{"formula": "Ba2GaAsO", "sg": "P21/m", "xc": "r²SCAN+rVV10", "formation energy relative to the convex hull [meV per atom]": 67, "E_coh per atom [eV per atom]": 4.36, "crystallographic density Dx [g cm⁻³]": 5.38}
{"formula": "CuBiNa₂F₈", "sg": "P1̄", "xc": "r²SCAN+U", "formation energy relative to the convex hull [meV per atom]": 86, "crystallographic density Dx [g cm⁻³]": 4.95, "ΔEf with SOC [eV per atom]": -2.330}
{"formula": "C14H8O3", "sg": "P21212", "xc": "r²SCAN+rVV10", "formation energy relative to the convex hull [meV per atom]": 233, "E_coh per atom [eV per atom]": 5.58, "crystallographic density Dx [g cm⁻³]": 1.59}
{"formula": "FeMgB₁₄", "sg": "Imma", "xc": "DFT-r2SCAN", "formation energy relative to the convex hull [meV per atom]": 40, "E_coh per atom [eV per atom]": 5.89, "crystallographic density Dx [g cm⁻³]": 3.11}
{"formula": "PuSrNaCl₆", "sg": "P3̄1c", "xc": "r²SCAN+rVV10", "formation energy relative to the convex hull [meV per atom]": 56, "E_coh per atom [eV per atom]": 4.14, "crystallographic density Dx [g cm⁻³]": 3.59, "ΔEf with SOC [eV per atom]": -2.504}
{"formula": "Mg₂RhO₅B", "sg": "Pbam", "xc": "DFT-r2SCAN", "formation energy relative to the convex hull [meV per atom]": 0.0, "E_coh per atom [eV per atom]": 5.63, "crystallographic density Dx [g cm⁻³]": 4.64}
{"formula": "AcNaFr₂I₆", "sg": "Fm3̄m", "xc": "r²SCAN+rVV10", "formation energy relative to the convex hull [meV per atom]": 48, "crystallographic density Dx [g cm⁻³]": 4.91, "ΔEf with SOC [eV per atom]": -1.685}
{"formula": "AuLiF₆", "sg": "R3̄", "xc": "DFT-r2SCAN", "formation energy relative to the convex hull [meV per atom]": 0.0, "E_coh per atom [eV per atom]": 2.92, "crystallographic density Dx [g cm⁻³]": 5.45, "ΔEf with SOC [eV per atom]": -1.671}
{"formula": "AlK₂CsF₆", "sg": "P2₁/c", "xc": "DFT-r2SCAN", "formation energy relative to the convex hull [meV per atom]": 50, "E_coh per atom [eV per atom]": 4.52, "crystallographic density Dx [g cm⁻³]": 3.38}
{"formula": "MnTl₃Rb₃Cl₈", "sg": "R3̄m", "xc": "r²SCAN+U+rVV10", "formation energy relative to the convex hull [meV per atom]": 54, "crystallographic density Dx [g cm⁻³]": 3.91, "ΔEf with SOC [eV per atom]": -1.616}
{"formula": "RhCdHoO₄", "sg": "Imma", "xc": "DFT-r2SCAN", "remark": "4f levels left out", "formation energy relative to the convex hull [meV per atom]": 91, "crystallographic density Dx [g cm⁻³]": 7.85}
{"formula": "Mn₃Y₂Sb₃O₁₄", "sg": "C2/m", "xc": "r²SCAN+U", "formation energy relative to the convex hull [meV per atom]": 9, "crystallographic density Dx [g cm⁻³]": 5.84, "ΔEf with SOC [eV per atom]": -2.361}
{"formula": "MoTl₂Br₄Cl₂", "sg": "C2/m", "xc": "r²SCAN+U+rVV10", "formation energy relative to the convex hull [meV per atom]": 18, "crystallographic density Dx [g cm⁻³]": 5.73, "ΔEf with SOC [eV per atom]": -0.919}
{"formula": "CdTe", "sg": "Pmmn", "xc": "r²SCAN+rVV10", "formation energy relative to the convex hull [meV per atom]": 87, "E_coh per atom [eV per atom]": 2.35, "crystallographic density Dx [g cm⁻³]": 5.81, "ΔEf with SOC [eV per atom]": -0.422, "lab value": "CdTe (F-43m): density = 5.86 g/cm³ (300 K), formation enthalpy = -102 kJ/mol (293 K); CdTe (ZnS type, F-43m): cohesive energy = 99 kcal/mol (atomization enthalpy at 298 K, thermochemical cycle)"}
{"formula": "C₁₁H₁₄N₂O₄", "sg": "P2₁", "xc": "r²SCAN+rVV10", "formation energy relative to the convex hull [meV per atom]": 268, "E_coh per atom [eV per atom]": 4.71, "crystallographic density Dx [g cm⁻³]": 1.49}
{"formula": "CsAs2Se3", "sg": "Pnma", "xc": "r²SCAN+rVV10", "formation energy relative to the convex hull [meV per atom]": 0.0, "E_coh per atom [eV per atom]": 3.06, "crystallographic density Dx [g cm⁻³]": 4.69}